{"formula": "orthorhombic Ba3In2O9W", "sg": "Immm, No. 71", "xc": "r2SCAN meta-GGA", "ω_LO,max [1/cm]": 823}
{"formula": "monoclinic CaLaO6SbSr", "sg": "Pc, No. 7", "xc": "r2SCAN meta-GGA", "ω_LO,max [1/cm]": 688}
{"formula": "layered double perovskite CdCl12Cs4Sb2", "xc": "r2SCAN and r2SCAN+rVV10", "ω_LO,max [1/cm]": 302}
{"formula": "tetragonal CuGaS4Zn2", "sg": "I-42m, No. 121", "xc": "r2SCAN meta-GGA", "ω_LO,max [1/cm]": 379}
{"formula": "hexagonal InLuO3", "sg": "P63cm, No. 185", "xc": "r2SCAN meta-GGA", "ω_LO,max [1/cm]": 645}
{"formula": "monoclinic La4N2S2Se", "sg": "C2/m, No. 12", "xc": "r2SCAN and r2SCAN+rVV10", "ω_LO,max [1/cm]": 593}
{"formula": "LiSrSb", "sg": "Pnma", "xc": "r2SCAN and r2SCAN+rVV10", "ω_LO,max [1/cm]": 349}
{"formula": "Co2TeO3", "sg": "C2/c", "xc": "r2SCAN+U and HSE06", "ω_LO,max [1/cm]": 654}